DFT results

According to r2SCAN meta-GGA, tetragonal CaLaSe2 (space group No. 123) (spin-orbit: if heavy) has a minimum over directions of the phonon-limited resistivity ρ at 300 K (r2SCAN, with SOC correction if any) of 18.81 μΩ·cm, a resistivity anisotropy ρ_max/ρ_min (r2SCAN, with any spin-orbit correction) of 1.02, an electrical resistivity due to phonon scattering at 77 K in the Ziman approximation, using r2SCAN with any correction for spin-orbit interaction of 3.26 μΩ·cm, a phonon-limited TCR at 300 K (r2SCAN, including any SOC correction) of 0.354 % per K, a τ_Drude (300 K, r2SCAN, SOC-corrected where applicable) of 14.8 fs and a plasma frequency ω_p (r²SCAN, with any spin-orbit correction) of 4.18 eV.